Computed values

When ScRu2Al2 (P4/mbm) is calculated with r2SCAN, the energy above hull is 59 meV/atom, the cohesive energy is 5.41 eV/atom, the states at Fermi level is 0.39 per eV per atom, the unenhanced Sommerfeld coefficient is 4.55 mJ/(mol K²) and the density is 6.60 g/cm³.

We ran r2SCAN on NdNi2In (Pmma) and found that its energy above hull is 0.0 meV/atom, its states at Fermi level is 0.55 per eV per atom, its unenhanced Sommerfeld coefficient is 5.20 mJ/(mol K²) and its density is 8.40 g/cm³.

We ran r²SCAN+U+rVV10 on CuPt2F12 (P-1) and found that its energy above hull is 6 meV/atom, its states at Fermi level is 0.49 per eV per atom, its unenhanced Sommerfeld coefficient is 17.2 mJ/(mol K²), its density is 6.18 g/cm³ and its formation energy with spin-orbit coupling is -1.494 eV/atom.

When Mn5Co8Ga3 (R-3m) is calculated with r2SCAN, the energy above hull is 14 meV/atom, the cohesive energy is 4.11 eV/atom, the states at Fermi level is 0.42 per eV per atom, the unenhanced Sommerfeld coefficient is 15.7 mJ/(mol K²) and the density is 8.47 g/cm³.